First-principles data

| compound | symmetry | method | result |
|---|---|---|---|
| Sc3MoO6 | R-3 | r2SCAN+U | largest sphere-integrated spin magnetic moment 1.74 Bohr magnetons |
| InNi2Gd2 | Cmmm | r²SCAN | largest sphere-integrated spin magnetic moment 7.09 Bohr magnetons |
| Fe3Ca3N5 | P-1 | r²SCAN | largest sphere-integrated spin magnetic moment 3.00 Bohr magnetons |
| MnAt2 | P-3m1 | r2SCAN+rVV10 | largest sphere-integrated spin magnetic moment 4.56 Bohr magnetons |
| SnVFe2 | Fm-3m | r²SCAN | largest sphere-integrated spin magnetic moment 2.21 Bohr magnetons |
| MnRb2TeO6 | P-31c | r2SCAN+U | largest sphere-integrated spin magnetic moment 2.69 Bohr magnetons |
| AuRuS2O8 | P-1 | r²SCAN | largest sphere-integrated spin magnetic moment 0.61 Bohr magnetons |
| Pd6Mn5Sb | P2/m | r²SCAN | largest sphere-integrated spin magnetic moment 4.16 Bohr magnetons |
| HfMn2B2 | I4/mmm | r²SCAN | largest sphere-integrated spin magnetic moment 2.33 Bohr magnetons |
| Ni2Ce3Si8 | Cmmm | r²SCAN | largest sphere-integrated spin magnetic moment 0.86 Bohr magnetons |
| Ru2Ac5O12 | C2/m | r²SCAN | largest sphere-integrated spin magnetic moment 1.33 Bohr magnetons |
| Ni3Co2Te8 | C2/m | r²SCAN | largest sphere-integrated spin magnetic moment 0.68 Bohr magnetons |
| La2Cu(SeO3)4 | P21/c | r2SCAN+U | largest sphere-integrated spin magnetic moment 0.70 Bohr magnetons; splitting between spin-up and spin-down bands averaged over the top 1 eV of filled states 0.007 eV; splitting between spin-up and spin-down bands averaged over the bottom 1 eV of empty states 0.001 eV; relative energy of the lowest-lying non-altermagnetic spin structure (lowest altermagnet taken as zero) 0.0 meV per magnetic atom |
| Zn4VTi3 | Pmmm | r²SCAN | largest sphere-integrated spin magnetic moment 1.75 Bohr magnetons |
| Pd8V2Ta | C2/m | r²SCAN | largest sphere-integrated spin magnetic moment 1.77 Bohr magnetons |
| MnSrBaS3 | Pnma | r2SCAN+rVV10 | largest sphere-integrated spin magnetic moment 4.03 Bohr magnetons; relative energy of the lowest-lying non-altermagnetic spin structure (lowest altermagnet taken as zero) -58 meV per magnetic atom |